We ran r²SCAN+D4 on TaSbO$_3$ (#216) and found that its density is 7.81 g/cm³ and its energy above competing phases is 222 meV/atom.
We ran r²SCAN on K$_2$Hg$_2$O$_3$ (#59) and found that its density is 5.64 g/cm³, its energy above competing phases is 63 meV/atom and its cohesive energy is 2.50 eV/atom.
When CuIn$_5$Se$_8$ (#81) is calculated with r²SCAN, the density is 5.36 g/cm³, the energy above competing phases is 9 meV/atom and the cohesive energy is 3.23 eV/atom.
We ran r²SCAN+rVV10 on Rb$_2$S (#189) and found that its density is 3.30 g/cm³, its energy above competing phases is 5 meV/atom and its cohesive energy is 2.80 eV/atom. In experiments on Rb2S (C1, Fm-3m), the density is 2.912 g/cm³. In experiments on Rb2S (Fm-3m), the cohesive energy is 192 kcal/mol (298 K).
When ZrTiBi (#139) is calculated with r²SCAN, the density is 8.76 g/cm³, the cohesive energy is 4.58 eV/atom and the states at Fermi level is 0.467 per eV per atom.
We ran r²SCAN on CsLiCrO$_4$ (#216) and found that its density is 3.18 g/cm³, its energy above competing phases is -16 meV/atom and its cohesive energy is 4.62 eV/atom.
When La2Te (P4/nmm) is calculated with r²SCAN+rVV10, the density is 6.97 g/cm³, the cohesive energy is 4.84 eV/atom and the states at Fermi level is 0.679 per eV per atom.
When PbCu$_6$O$_8$ (#225) is calculated with r²SCAN, the density is 6.04 g/cm³, the energy above competing phases is 4 meV/atom and the cohesive energy is 4.06 eV/atom. As measured, it has a density of 6.1 g/cm³ (murdochite, calculated from unit cell, X-ray).